First-principles data

r²SCAN gives Ti2CN in P4/mmm (at 600 kelvin) (remark: metallic, and in good metals electrons carry most of the heat; by r2SCAN, their part is 48 W/(m K) at 300 K; the lattice part leaves out scattering by electrons, so may be too high) a κph of 17 W/m-K, an isotopically pure κph of 18 W/m-K, a phonon thermal conductivity for a grain size of 100 nm of 12 W/m-K, a phonon thermal diffusivity of 4.4 mm²/s, an isochoric heat capacity Cv of 3.85 MJ/(m³ K) and a heat-capacity-weighted phonon–phonon linewidth in per cent of frequency of 1.8.
r²SCAN gives Fe2NiRh5 in I4/mmm a logarithmic derivative of the magnetic moment with respect to volume of 1.52 and a bulk modulus of 224 GPa.
r2SCAN+U predicts that KMo5O13 in P21 has an elastic tensor component C44 of 43.6 GPa, an elastic tensor component C55 of 93.0 GPa, an elastic tensor component C66 of 43.6 GPa, an elastic tensor component C15 of 6.9 GPa, an elastic tensor component C25 of -9.4 GPa and an elastic tensor component C35 of 45.4 GPa.
r²SCAN predicts that CaLaNi in Cmcm has a modulus of rigidity of 11 GPa and a Young's modulus of elasticity of 29 GPa.